DFT results

At the HSE06+D3 level, B2 ScRh (space group Pm-3m) shows a unit-cell volume of 31.34 Å³, a number of atoms in the cell of 2 and a volume per atom of 15.67 Å³.

According to MACE-MPA-0 (machine-learned potential), trigonal BaMnP<sub>2</sub>Se<sub>8</sub> (space group P-3) has a unit-cell volume of 305.8 Å³ and a number of formula units Z of 1.

At the DFT-PBEsol level, rhombohedral Ba<sub>4</sub>ZrTaRu<sub>2</sub>O<sub>12</sub> (space group R-3m) shows a unit-cell volume (hexagonal axes, Z = 3) of 839.1 Å³ and a volume per atom of 13.99 Å³.

According to DFT-PBEsol, rhombohedral InGaNSb (space group R3m) has a unit-cell volume (hexagonal axes) of 257.4 Å³ and a number of formula units Z of 3.

At the DFT (r2SCAN) level, tetragonal Sc<sub>8</sub>GeAs<sub>5</sub> (space group I-4) shows a unit-cell volume (Z = 2) of 550.2 Å³.

According to DFT-PBEsol, cubic Cs<sub>3</sub>ScBr<sub>6</sub> (space group Fm-3m) has a unit-cell volume of 1677 Å³ and a number of atoms in the cell of 40.

According to DFT (r2SCAN), tetragonal Hf<sub>2</sub>As (space group P4/nmm) has a unit-cell volume of 113.9 Å³, a number of atoms in the cell of 6 and a volume per atom of 18.99 Å³.

At the DFT (r2SCAN) level, monoclinic Sc<sub>4</sub>Hf<sub>2</sub>C<sub>5</sub> (space group P2/m) shows a unit-cell volume (11 atoms) of 154.0 Å³ and a volume per atom of 14.00 Å³.

According to HISS, tetragonal Ag<sub>3</sub>Hg<sub>2</sub>In<sub>3</sub>Se<sub>8</sub> (space group P-4) has a unit-cell volume of 449.2 Å³ and a number of formula units Z of 1.

At the DFT (r2SCAN) level, monoclinic Na<sub>2</sub>PaTi<sub>2</sub>S<sub>6</sub> (space group C2/m) shows a unit-cell volume of 476.5 Å³ and a number of formula units Z of 2.

At the r2SCAN+U level, Cd6MnO8 (space group Fm-3m) shows a unit-cell volume of 795.0 Å³ and a number of atoms in the cell of 60.

According to hybrid DFT (HSE06), orthorhombic perovskite MgTiO3 (space group Pnma) has a unit-cell volume of 195.2 Å³ and a number of atoms in the cell of 20.